Calculated properties

| crystal | symmetry | case | theory | remark | result |
|---|---|---|---|---|---|
| scheelite strontium tungstate | - | substitutional lanthanum impurity at the strontium site (La_Sr) | r2SCAN with HSE06 band edges | further charges may be stable | unpaired electron count at charge +1 0.00; unpaired electron count at charge 0 1 |
| Mg₃Se₂Te | Cc, no. 9 | tellurium vacancy (V_Te) | r2SCAN+rVV10 with HSE06 band edges | further charges may be stable | unpaired electron count at charge +2 0.00; unpaired electron count at charge 0 0.00; unpaired electron count at charge -1 1 |
| strontium lanthanum gallium oxide (SrLaGa₃O₇) | Cmm2, no. 35 | substitutional yttrium impurity at the strontium site (Y_Sr) | r2SCAN with HSE06 band edges | - | unpaired electron count at charge +1 0.00; unpaired electron count at charge 0 1; unpaired electron count at charge -1 0.00 |
| cesium praseodymium promethium sulfide (Cs₃Pr₂PmS₆) | C2/m, no. 12 | cesium vacancy (V_Cs), Wyckoff site 4g, x = 0, y = 0.33, z = 0 | r2SCAN+rVV10 with HSE06 band edges | further charges may be stable | unpaired electron count at charge 0 1; unpaired electron count at charge -1 0.00 |
| AsCdPSi | Cc, no. 9 | silicon vacancy (V_Si) | r2SCAN with HSE06 band edges | - | unpaired electron count at charge +2 0.00; unpaired electron count at charge +1 1; unpaired electron count at charge 0 0.00; unpaired electron count at charge -2 0.00; unpaired electron count at charge -3 1; unpaired electron count at charge -4 0.00 |
| tantalum palladium selenide (Ta₂Pd₃Se₈) | Pbam, no. 55 | selenium vacancy (V_Se), Wyckoff site 4h, x = 0.07, y = 0.38, z = 0.5 | r2SCAN with HSE06 band edges | further charges may be stable | unpaired electron count at charge +1 1; unpaired electron count at charge 0 0.00 |
| B-Ta2O5 | C2/c | interstitial Au | r2SCAN with HSE06 band edges | further charges may be stable | unpaired electron count at charge +4 1; unpaired electron count at charge +3 0.00; unpaired electron count at charge +1 0.00 |
| strontium titanium nitride (SrTiN₂) | P4/nmm, no. 129 | substitutional europium impurity at the strontium site (Eu_Sr) | r2SCAN with HSE06 band edges | - | unpaired electron count at charge +1 6; unpaired electron count at charge 0 7 |
| barium gallium aluminum telluride (BaGaAlTe₄) | P4/nbm, no. 125 | tellurium-on-aluminum antisite (Te_Al) | r2SCAN+rVV10 with HSE06 band edges | - | unpaired electron count at charge +1 0.00; unpaired electron count at charge 0 1; unpaired electron count at charge -1 0.00 |
| RbNbO₃ (rubidium niobate) | P4mm, no. 99 | niobium vacancy (V_Nb) | r2SCAN with HSE06 band edges | - | unpaired electron count at charge -5 0.00 |
| Al3BC3 | P63cm | Al vacancy, site 6c at 0.35 0 0.89 | r2SCAN with HSE06 band edges | further charges may be stable | unpaired electron count at charge +3 0.00; unpaired electron count at charge -1 2; unpaired electron count at charge -2 1; unpaired electron count at charge -3 0.00 |
| silver molybdenum oxide (Ag₆Mo₁₀O₃₃) | P-1, no. 2 | interstitial silver (Agᵢ) | r2SCAN with HSE06 band edges | further charges may be stable | unpaired electron count at charge +1 0.00; unpaired electron count at charge 0 1 |
| Ca₂Ta₂O₇ (calcium pyrotantalate) | C2/m, no. 12 | substitutional lanthanum impurity at the calcium site (La_Ca) | r2SCAN with HSE06 band edges | - | unpaired electron count at charge +1 0.00; unpaired electron count at charge 0 1; unpaired electron count at charge -1 0.00 |
| Ag₃AsSe₄ | Pmn2₁, no. 31 | substitutional chromium impurity at the arsenic site (Cr_As) | r2SCAN+rVV10 with HSE06 band edges | - | unpaired electron count at charge +1 0.00; unpaired electron count at charge 0 1; unpaired electron count at charge -1 2 |
| O₈SnTe₃ | Ia-3, no. 206 | interstitial oxygen (Oᵢ) | r2SCAN with HSE06 band edges | - | unpaired electron count at charge +1 1; unpaired electron count at charge 0 0.00; unpaired electron count at charge -2 0.00 |
| ZrRhSb | F-43m | N on Sb's site | r2SCAN with HSE06 band edges | - | unpaired electron count at charge 0 0.00; unpaired electron count at charge -1 1; unpaired electron count at charge -2 0.00; unpaired electron count at charge -3 1 |
| Ag₄P₂S₇ | C2/c, no. 15 | interstitial sulfur (Sᵢ) | r2SCAN with HSE06 band edges | - | unpaired electron count at charge +1 1; unpaired electron count at charge 0 0.00; unpaired electron count at charge -2 0.00 |
| GeNb₂O₆ | Cc, no. 9 | substitutional nitrogen impurity at the oxygen site (N_O), Wyckoff position 4a (0.06, 0.08, 0.29) | r2SCAN with HSE06 band edges | - | unpaired electron count at charge +1 0.00; unpaired electron count at charge 0 1; unpaired electron count at charge -1 0.00 |
| SrGaAlS4 | P4/nbm | Mg on Ga's site | r2SCAN with HSE06 band edges | further charges may be stable | unpaired electron count at charge 0 1; unpaired electron count at charge -1 0.00 |
| tetragonal aluminium sulphide | - | aluminum-on-sulfur antisite (Al_S), Wyckoff site 16h, x = 0, y = 0.02, z = 0.41 | r2SCAN with HSE06 band edges | further charges may be stable | unpaired electron count at charge +3 0.00; unpaired electron count at charge +1 0.00; unpaired electron count at charge -1 2 |
| GaPS₃Se | P1, no. 1 | gallium vacancy (V_Ga) | r2SCAN with HSE06 band edges | further charges may be stable | unpaired electron count at charge +3 0.00; unpaired electron count at charge +1 0.00; unpaired electron count at charge -1 0.00; unpaired electron count at charge -2 1; unpaired electron count at charge -3 0.00 |
| Sr2ZnMoO6 | I4/m | Mn on Zn's site | r2SCAN with HSE06 band edges | - | unpaired electron count at charge +5 0.00; unpaired electron count at charge +4 1; unpaired electron count at charge +3 2; unpaired electron count at charge +2 3; unpaired electron count at charge +1 4; unpaired electron count at charge 0 5 |
| double perovskite Ca₂O₆SbSc | - | calcium-on-scandium antisite (Ca_Sc) | r2SCAN with HSE06 band edges | - | unpaired electron count at charge +1 0.00; unpaired electron count at charge 0 1; unpaired electron count at charge -1 0.00 |
| TlTaS3 | Pnma | interstitial S | r2SCAN with HSE06 band edges | further charges may be stable | unpaired electron count at charge +4 0.00; unpaired electron count at charge +3 1; unpaired electron count at charge +2 0.00; unpaired electron count at charge 0 0.00 |
| Cd₃S₂Se | Fdd2, no. 43 | cadmium vacancy (V_Cd), crystallographic site 16b, atomic coordinates (0.01, 0.08, 0.5) | r2SCAN+rVV10 with HSE06 band edges | further charges may be stable | unpaired electron count at charge +2 0.00; unpaired electron count at charge 0 0.00; unpaired electron count at charge -1 1; unpaired electron count at charge -2 0.00 |
| defect chalcopyrite CdAl2Te4 | I-4 | Te on Al's site, site 2b at 0 0 0.5 | r2SCAN+rVV10 with HSE06 band edges | - | unpaired electron count at charge +1 0.00; unpaired electron count at charge 0 1; unpaired electron count at charge -1 0.00; unpaired electron count at charge -2 1; unpaired electron count at charge -3 0.00 |
| RbLaW₂O₈ (rubidium lanthanum tungstate) | C2/m, no. 12 | rubidium-on-lanthanum antisite (Rb_La) | r2SCAN with HSE06 band edges | further charges may be stable | unpaired electron count at charge 0 0.00; unpaired electron count at charge -1 1; unpaired electron count at charge -2 0.00 |
| ScNbO4 | Pnc2 | Ti on Nb's site | r2SCAN with HSE06 band edges | - | unpaired electron count at charge +2 1; unpaired electron count at charge +1 0.00; unpaired electron count at charge 0 1; unpaired electron count at charge -1 0.00 |
| Ba₃S₂Se₅Th | Imm2, no. 44 | substitutional bromine impurity at the sulfur site (Br_S) | r2SCAN+rVV10 with HSE06 band edges | - | unpaired electron count at charge +1 0.00; unpaired electron count at charge 0 1; unpaired electron count at charge -1 0.00 |
| Ba₂Se₄Si | P2₁/m, no. 11 | silicon-on-selenium antisite (Si_Se), 2e site (0.59, 0.25, 0.36) | r2SCAN+rVV10 with HSE06 band edges | - | unpaired electron count at charge +2 0.00; unpaired electron count at charge +1 1; unpaired electron count at charge 0 2; unpaired electron count at charge -1 1; unpaired electron count at charge -2 0.00 |
| CaF₂Na₂O₇Si₂Zr | P2₁/c, no. 14 | substitutional aluminum impurity at the zirconium site (Al_Zr) | r2SCAN with HSE06 band edges | further charges may be stable | unpaired electron count at charge 0 1; unpaired electron count at charge -1 0.00 |
| AsBePSn | I2₁2₁2₁, no. 24 | substitutional oxygen impurity at the arsenic site (O_As) | r2SCAN with HSE06 band edges | - | unpaired electron count at charge +1 0.00; unpaired electron count at charge 0 1; unpaired electron count at charge -1 0.00; unpaired electron count at charge -2 1 |